Calculations on Ca3TeO6 (space group R-3) with derived from HSE06, and from the study of self-trapping (r2SCAN, with the carrier's self-interaction removed), with any spin-orbit correction yield a computed band gap (including any spin-orbit correction) minus the self-trapped electron level depth of 2.80 eV.

With derived from HSE06, and from the study of self-trapping (r2SCAN, with the carrier's self-interaction removed), with any spin-orbit correction, we obtain for LiSrBiMoO6 (space group P21) a computed band gap (including any spin-orbit correction) minus the self-trapped electron level depth of 1.90 eV.